1. MgTi₄N₅ (Immm): r2SCAN, from the Fermi surface average unscreened plasma frequency 4.99 eV
2. BaPt (P6₃/mmc): r2SCAN, from the Fermi surface average unscreened plasma frequency 2.36 eV
3. HfPo (P4/nmm): r2SCAN+D4, from the Fermi surface average unscreened plasma frequency 2.34 eV
4. Nb₃Mo₂ (P3̄m1): r2SCAN+rVV10, from the Fermi surface average unscreened plasma frequency 6.50 eV
5. ScCuAl (Amm2): r2SCAN, from the Fermi surface average unscreened plasma frequency 2.80 eV
6. Y6C2N (C2/m): r2SCAN, from the Fermi surface average unscreened plasma frequency 2.61 eV